Sm₂Ti₂O₅S₂ (I4/mmm), Ti antisite on the Sm site by r2SCAN with HSE06 band edges (remark: further charges may be stable) -> emission FWHM at room temperature for hole capture in charge state 0 0.43 eV
Rb₂KIrH₆ (Fm3̄m) by r2SCAN -> principal EFG component V_zz at the Rb site 0.00 ×10²¹ V/m², principal EFG component V_zz at the K site 0.00 ×10²¹ V/m², principal EFG component V_zz at the Ir site 0.00 ×10²¹ V/m², principal EFG component V_zz at the H site 1.34 ×10²¹ V/m², H quadrupolar asymmetry parameter η_Q 0.00, magnitude of C_Q(H) 0.093 MHz
ordered Hg₀.₅Zn₀.₅Te (Cm), holes by r2SCAN + spin-orbit coupling (remark: The undoped crystal's own electrons and holes change the coefficient by 10 μV/K or more up to 10¹⁸ per cm³ at 600 K and up to 10¹⁹ at 900 K, and the second set's often at heavier doping and lower temperature too. Those values, of which some even have their sign reversed, hang on the gap, and on giving electrons and holes the same relaxation time. r2SCAN usually makes a gap too narrow. HSE06 gives these bands a gap of 0.72 eV) -> peak thermoelectric power factor per relaxation time at room temperature 4.7 ×10¹⁰ W/(m K² s), peak thermoelectric power factor per relaxation time at 600 K 15 ×10¹⁰ W/(m K² s), peak thermoelectric power factor per relaxation time at 900 K 27 ×10¹⁰ W/(m K² s)
Mo₂CrSi (Ama2) by r2SCAN -> ⟨V_Bader⟩(Mo) 14.7 Å3, ⟨V_Bader⟩(Cr) 10.8 Å3, ⟨V_Bader⟩(Si) 14.6 Å3
CaZrO3 (R3c) by r2SCAN -> frequency of the strongest IR mode 326 cm-1, intensity of the strongest infrared line 1633 km/mol, ΣI_IR 6027 km/mol, highest longitudinal-optic (LO) polar mode frequency 724 cm-1
YMg₄Ni (Pmma) by r2SCAN -> ⟨V_Bader⟩(Y) 21.7 Å3, ⟨V_Bader⟩(Mg) 13.9 Å3, ⟨V_Bader⟩(Ni) 49.1 Å3
ZrTiAu8 (P4/m) by HSE06 -> average DOS within approximately ±0.4 eV of the Fermi level 0.380 states/eV per atom, maximum phonon frequency at Γ (simulation cell) 207.3 cm-1, TiAu₄–ZrAu₄ mixing energy (I4/m endmembers as reference) 1.061 meV per atom
BaMn₄Se₈ (R3̄m) by r2SCAN+rVV10 -> ⟨V_Bader⟩(Ba) 30.9 Å3, ⟨V_Bader⟩(Mn) 10.5 Å3, ⟨V_Bader⟩(Se) 32.0 Å3